Computed values

At the HSE06 level, In₂AlPSb₂ (#8) (pressurized to 2 GPa) shows a lowest zone-center optical phonon frequency (negative if imaginary) of 50.64 cm⁻¹.

According to MACE-MPA-0+D3(BJ) (machine-learned potential), hydrogen (H) (#139) (pressurized to 1 GPa) has a lowest zone-center optical phonon frequency (negative if imaginary) of 223.8 cm⁻¹.